hybrid DFT (HSE06) run on ZnGa2GeP4 [I-42m] finished: unit cell volume (16 atoms) = 324.0 Å³
PET-OMAD-S (machine-learned potential) run on θ-Al2Cu [I4/mcm] finished: cell volume V = 173.5 Å³, number of atoms in the cell = 12
DFT (PBEsol) run on CaTiAsCl [Pmm2] finished: unit cell volume (4 atoms) = 90.64 Å³
hybrid DFT (HSE06) run on ScZrN [P3m1] finished: volume of the conventional unit cell = 48.40 Å³, number of atoms in the cell = 3
DFT (LDA) run on beryllium telluride [F-43m] finished: unit-cell volume (8 atoms) = 171.6 Å³
DFT (LDA) run on L12 Pt3Sn finished: volume of the conventional unit cell (Z = 1) = 63.04 Å³
DFT (r2SCAN) run on CsK2Au7 [Cmmm] finished: volume of the conventional unit cell = 551.2 Å³, number of formula units Z = 2
r2SCAN+U+rVV10 run on dirubidium manganese tetrachloride [I4/mmm] finished: volume of the unit cell (14 atoms) = 404.9 Å³
DFT (r2SCAN) run on UTcB4 [Cmmm] finished: volume of the conventional unit cell = 246.2 Å³, number of atoms in the cell = 24
DFT (LDA) run on bcc elemental antimony finished: volume of the unit cell = 51.96 Å³, number of atoms in the cell = 2, volume per atom = 25.98 Å³
DFT (PBE) run on Ti3Mn12Sn [Cm] finished: volume of the unit cell = 400.3 Å³, number of formula units Z = 2, volume per atom = 12.51 Å³
MEAM (force field) run on MnFe3 [Pm-3m] finished: unit cell volume (4 atoms) = 47.65 Å³
r2SCAN+U run on CsFeGeO4 [C2] finished: cell volume = 528.9 Å³, number of formula units Z = 4
r2SCAN+rVV10 run on CsLiWBr6 [Pmmm] finished: unit cell volume = 299.8 Å³, number of atoms in the cell = 9
optB88-vdW run on ReSSe [P6_3mc] finished: volume of the conventional unit cell = 117.1 Å³, number of formula units Z = 2, volume per atom = 19.52 Å³
DFT (r2SCAN) run on MoNiAl4 [F222] finished: conventional cell volume = 339.1 Å³, number of atoms in the cell = 24
MACE-MPA-0 (machine-learned potential) run on HfOS [P213] finished: volume of the conventional unit cell = 183.5 Å³, number of formula units Z = 4
DFT (PBEsol) run on Sc2Ru3Ni [R-3m] finished: volume of the conventional unit cell (hexagonal axes) = 273.5 Å³, number of atoms in the cell = 18, volume per atom = 15.20 Å³
DFT (PBE) run on cubic cadmium(II) telluride finished: volume of the unit cell (Z = 4) = 287.3 Å³, volume per atom = 35.91 Å³
DFT (r2SCAN) run on CuAu8Al2 [P-1] finished: volume of the unit cell = 186.8 Å³, number of atoms in the cell = 11
DFT (PBEsol) run on Ti4CuZn [P4/mmm] finished: volume of the unit cell = 91.51 Å³, number of formula units Z = 1
r2SCAN+U run on Na3Ni4O8 [P1] finished: volume of the conventional unit cell = 153.5 Å³, number of formula units Z = 1
DFT (r2SCAN) run on Sc3CuZn [Cmcm] finished: volume of the unit cell = 384.2 Å³, number of atoms in the cell = 20, volume per atom = 19.21 Å³
r2SCAN+D3(BJ) run on InAlTeS2 [Cm] finished: unit cell volume = 508.9 Å³, number of atoms in the cell = 20
r2SCAN+D3(BJ) run on alpha-Al2O3 [R-3c] finished: unit-cell volume (hexagonal axes, Z = 6) = 252.8 Å³
OFR2 run on Y4NO3 [Pm-3m] finished: cell volume (8 atoms) = 109.7 Å³
DFT (r2SCAN) run on BaCaSi2O6 [C2/c] finished: cell volume = 546.0 Å³, number of formula units Z = 4
r2SCAN+U run on Ni2FeO3 [C2/c] finished: unit cell volume = 229.2 Å³, number of atoms in the cell = 24
r2SCAN+rVV10 run on C30H34Co2N4O8 [P-1] finished: unit cell volume (78 atoms) = 688.7 Å³
DFT (r2SCAN) run on V2Ni4AlGa5 [I4/mmm] finished: volume of the conventional unit cell = 299.8 Å³, number of formula units Z = 2
LAK run on eta-TiNi3 [P6_3/mmc] finished: unit cell volume (16 atoms) = 191.0 Å³, volume per atom = 11.94 Å³
MACE-MPA-0 (machine-learned potential) run on BaScZn2Ge2 [P-3m1] finished: volume of the conventional unit cell (6 atoms) = 134.3 Å³, volume per atom = 22.38 Å³